Computed values

[r2SCAN] CaRhZn₄ (Pmma, #51): electric field gradient Vzz at Ca = 1.23 ×10²¹ V/m², electric field gradient asymmetry η at the calcium nucleus = 0.23, abs(CQ) for Ca = 1.21 MHz, highest-frequency Ca NQR line = 0.259 MHz, electric field gradient Vzz at Rh = -5.74 ×10²¹ V/m², electric field gradient asymmetry η at the rhodium nucleus = 0.54
[r2SCAN+SOC] Ga4AlN2Sb3 (R3m): ΔEf = 0.1 eV/atom
[r2SCAN] ErOs₂Si₂ (I4/mmm, #139): erbium 5d occupation number per atom = 2.0, mean energy of the filled erbium 5d states measured from the Fermi level = -2.98 eV, osmium 5d occupation number per atom = 7.3, mean energy of the filled osmium 5d states measured from the Fermi level = -2.72 eV, silicon 3p occupation number per atom = 2.8, mean energy of the filled silicon 3p states measured from the Fermi level = -4.07 eV
[r2SCAN+rVV10 with HSE06 band edges] chalcopyrite CaGeN₂(001) grown on hexagonal ZnO(112̄0): valence band lineup (CaGeN₂ measured from ZnO) = 0.302 eV, conduction band lineup (CaGeN₂ measured from ZnO) = 1.79 eV
[r2SCAN] CuInZrSe₃ (P2₁/m, #11): electric field gradient Vzz at Cu = 1.81 ×10²¹ V/m², electric field gradient asymmetry η at the copper nucleus = 0.02, abs(CQ) for Cu = 9.61 MHz, highest-frequency Cu NQR line = 4.80 MHz, electric field gradient Vzz at In = 2.60 ×10²¹ V/m², electric field gradient asymmetry η at the indium nucleus = 0.31
[r2SCAN+rVV10] Rb₃LaP₂S₈ (P2₁, #4): electric field gradient Vzz at La = -8.70 ×10²¹ V/m², electric field gradient asymmetry η at the lanthanum nucleus = 0.78, abs(CQ) for La = 43.3 MHz, highest-frequency La NQR line = 8.68 MHz
[PET-OMat-S (machine-learned potential)] Hf2IrRh (Fm-3m): volume per atom = 18 Å^3/atom
[Boltzmann equation in PET-MAD, on a structure that the potential relaxed and DFT didn't] MgTi(PO4)2 (C2/m), temperature: 300, grain: 20: coherence (tunnelling) conductivity normalised to total κL at 300 K (BTE, MLIP force constants) = 13.13 %, τ_4ph⁻¹/τ_tot⁻¹ for heat-carrying phonons at T = 300 K (machine-learned potential, Boltzmann equation) = 11.8 %, mean free path above which phonons carry half of the heat at 300 K (Boltzmann transport, machine-learned potential) = 9.4 nm, phonon thermal conductivity along a at 300 K from the BTE with MLIP force constants = 4.20 W/m·K, b-axis lattice thermal conductivity at 300 K (machine-learned interatomic potential, phonon BTE) = 4.79 W/m·K, lattice thermal conductivity along the c axis at 300 K (BTE, MLIP) = 2.80 W/m·K
[HSE06] ZnGaPS (R3m): calculated Eg^dir = 2.90 eV
[r2SCAN] LaNi2GeP (P4/nmm): Ni–P nearest-neighbor distance = 2.32 Å, Ni–Ge nearest-neighbor distance = 2.42 Å, La–Ni nearest-neighbor distance = 3.08 Å
[r2SCAN] VTlH (Pmm2, #25): volume per atom = 15 Å^3/atom
[r2SCAN] Sc₂CoRh (Fm3̄m, #225): density of states at the Fermi energy = 0.27 per eV per atom
[HSE06] Cs₃K₂LiBi₂ (R3̄m, #166): elastic constant C44 = 3.61 GPa, Poisson's ratio (Hill) = 0.269, longitudinal acoustic velocity (polycrystalline average) = 2.128 km/s, isotropic aggregate VS = 1.196 km/s, Debye temperature from elastic constants = 111.8 K
[r2SCAN+rVV10 with HSE06 band edges] rock-salt PbTe (Fm-3m), Te on Pb's site (remark: further charges may be stable): E_ZPL (electron capture, initial charge -1) = 0.60 eV, structural relaxation energy after a defect of charge -1 captures an electron = 0.27 eV, luminescence peak if a centre of charge -1 captures an electron radiatively = 0.33 eV, photoluminescence linewidth at 300 K for recombination of a conduction-band electron with the defect in charge state -1 = 0.28 eV
[r2SCAN] Y3TaO7 (C2221): self-trapping energy of the hole polaron = 0.67 eV, hole polaron level above the VBM = 1.91 eV
[HSE06] Rh2Pt (I4/mmm), (110) surface, 9.5 Å film: workfunction = 5.4 eV
[r2SCAN] BaPa₄O₁₀ (R3̄m, #166): calculated band gap with SOC = 0.00 eV
[r2SCAN+SOC] In₂Te₂Se (I4₁md, #109), electrons as charge carriers: absolute Seebeck coefficient S(T = 600 K) at doping level N = 1e+18 cm⁻³ = -619 μV K⁻¹, absolute Seebeck coefficient S(T = 600 K) at doping level N = 1e+19 cm⁻³ = -422 μV K⁻¹, absolute Seebeck coefficient S(T = 600 K) at doping level N = 1e+20 cm⁻³ = -236 μV K⁻¹, absolute Seebeck coefficient S(T = 600 K) at doping level N = 1e+21 cm⁻³ = -84 μV K⁻¹
[r2SCAN+rVV10] ZrGeTeSe3 (Cmc21): tellurium 5p occupation number per atom = 4.2, tellurium 5p band centre (filled states only, valence band top at zero) = -2.54 eV, selenium 4p occupation number per atom = 4.3, selenium 4p band centre (filled states only, valence band top at zero) = -3.24 eV
[r2SCAN+U] Rb₂CoTe₃O₁₂ (R3̄m, #166): ΔEf = -1.3 eV/atom
[r2SCAN+U] CaNiTi(PO4)3 (R3c): density ρ = 3.15 g cm⁻³
[r2SCAN+rVV10 with HSE06 band edges] TiSi₂(111) (Fddd)/monoclinic HfO₂(111̄) contact (remark: this method failed a lab check: a barrier's change between two metals on one substrate): barrier height ΦBn = 1.34 eV, barrier height ΦBp = 4.33 eV
[r2SCAN+rVV10] CaSnTe₂ (R3̄m, #166): density ρ = 5.31 g cm⁻³, crystal binding energy relative to isolated atoms = 3.72 eV/atom
[r2SCAN] Co₁₁Ni₄ (P4₂/mnm, #136): calculated energy gap = 0.0 eV
[r2SCAN shifted to the HSE06 gap] RbTl₂ReF₈ (P2/m, #10): calculated absorption edge offset above Eg = 0.60 eV, direct absorption onset at α = 10 μm⁻¹ = 5.85 eV, direct absorption coefficient at 589 nm = 0.017 per μm, ideal solar conversion efficiency of a 0.5 micron thick PV cell without phonon-assisted absorption = 10.7 %
[r2SCAN] Pt₄Cu₃AgPb₈ (P3̄m1, #164): electronic density of states near the Fermi level (within about 0.4 eV) = 0.464 states/eV per atom
[r2SCAN+rVV10] Rb₂RuBr₄F₂ (C2/m, #12): effective mass of electrons along the crystallographic b axis = 48 m₀
[PBEsol] Y₃PtAl₃Si₂ (P6̄2m, #189): electronic density of states near the Fermi level (within about 0.2 eV) = 0.393 states/eV per atom, Hill-averaged shear modulus GH = 71.03 GPa, Hill Young's modulus EH = 174.5 GPa, elastic constant C11 = 173.9 GPa, elastic constant C12 = 67.79 GPa, elastic constant C13 = 69.23 GPa
[r2SCAN+U+rVV10] C₆H₁₀BaNiO₁₁ (Cc, #9): E_hull = 70 meV/atom, density ρ = 2.57 g cm⁻³
[CCSD(T) embedded in RPA+] α-quartz silica, diffusion of interstitial H, singly positive (remark: this method missed its lab check): migration barrier along [0 0 1] = 0.40 eV
[r2SCAN] Sc4ZrFe5 (P4/mmm), at 6 GPa: elastic constant C33 = 210.7 GPa, elastic constant C44 = 48.51 GPa, maximum local spin moment = 2.314 μ_B, Poisson's ratio (Hill) = 0.307, longitudinal acoustic velocity (polycrystalline average) = 5.562 km/s, isotropic aggregate VS = 2.934 km/s
[r2SCAN] Pt₅Ag (P4/mmm, #123): optical dielectric constant (real part, 633 nm) = -21, ε2 at 633 nm = 22